Simulation summary

DFT-r2SCAN gives Zr$_{8}$CuAl$_{2}$ in P4/mmm a volume of 21 Å^3/atom. DFT-r2SCAN predicts that Y$_{2}$Ir$_{2}$In in Immm (biaxial ε$_{∥}$ = +3%, (100) plane) has a unit-cell edge length a of 4.244 Å, a lattice parameter b of 6.070 Å, a unit-cell parameter c of 8.570 Å, a density ρ of 10.19 g/cm³, an average nearest-neighbor distance of 2.801 Å and a minimum distance from Ir to its nearest neighbors of 2.599 Å. DFT-r2SCAN predicts that LaBiO$_{3}$ in R3c has a largest linear electro-optic coefficient of 12.2 pm/V, a maximum n³r of 139 pm/V and a maximum n³r/ε with ε along the applied field of 6.24 pm/V. QSGW with the vertex predicts that Sc2TiSb2S8 in C2/m has a vertex-corrected QSGW band gap of 1.50 eV and a vertex-corrected QSGW direct band gap of 1.64 eV. r2SCAN with spin–orbit coupling gives C$_{10}$H$_{8}$AgClN$_{2}$ in C2/c a thermopower of the undoped material at 900 K assuming DOS-proportional scattering of 913 μV K⁻¹. r2SCAN+rVV10 predicts that CsPbTmBr$_{6}$ in P312 has a ΔE$_{f}$ of -1.7 eV per atom. r2SCAN with HSE06 band edges gives O vacancy in BaZn2(PO4)2 in P21/c (site 4e at 0.44 0.65 0.62, in the growth that favours it most) (remark: further charges may be stable) a midgap formation energy of 1.20 eV. DFT-r2SCAN gives GdHfF7 in P21 an absolute value of the spin moment μ$_{S}$ at the Gd site (SOC included) of 6.81 Bohr magnetons. r2SCAN with spin–orbit coupling gives Sr2MgBiP in Cmc21 (remark: The undoped crystal's own electrons and holes change the coefficient by 10 μV/K or more up to 10¹⁸ per cm³ at 900 K, and the second set's often at heavier doping and lower temperature too. Those values hang on the gap, and on giving electrons and holes the same relaxation time. r2SCAN usually makes a gap too narrow. HSE06 gives these bands a gap of 0.95 eV) an intrinsic a-axis conductivity normalised by the relaxation time τ at 600 K of 0.0025 ×10¹⁸ per Ω m s, an intrinsic a-axis conductivity normalised by the relaxation time τ at 900 K of 0.058 ×10¹⁸ per Ω m s, an undoped electrical conductivity over relaxation time along the b axis at 600 K of 0.00071 ×10¹⁸ per Ω m s, an undoped electrical conductivity over relaxation time along the b axis at 900 K of 0.018 ×10¹⁸ per Ω m s, an undoped electrical conductivity over relaxation time along the c axis at 600 K of 0.00071 ×10¹⁸ per Ω m s and an undoped electrical conductivity over relaxation time along the c axis at 900 K of 0.018 ×10¹⁸ per Ω m s. r2SCAN+rVV10 shifted to the HSE06 gap gives Y6PdBr10 in P-1 a calculated E$_{onset}$ − E$_{g}$ of 0.15 eV, an optical absorption edge at 10 μm⁻¹ (direct transitions only) of 1.10 eV, an optical absorption coefficient for vertical transitions at a wavelength of 589 nm of 9.3 per μm and an ideal PCE at 0.5 μm absorber thickness (direct transitions only) of 20.7 %. DFT-PBEsol predicts that Si$_{\mathrm{Ge}}$ (site 1 of 2) in ordered La$_{4}$Ge$_{2.5}$Sn$_{0.5}$ in I-4 (1-in-10 replacement) has a ΔE$_{sub}$ of 0.4 eV. r2SCAN+rVV10 gives a tetragonal Ti$_{5}$Si$_{4}$(001)/body-centered cubic Na(100) junction a W$_{sep}$ of 1.25 J/m², a minimum distance across the interface d$_{min}$ of 2.86 Å and a work function difference (Ti$_{5}$Si$_{4}$ minus Na) of 1.72 eV.